Ta4HfCN4 in R3m by MACE-MPA-0 (machine-learned potential) -> formation energy -1.09 eV per atom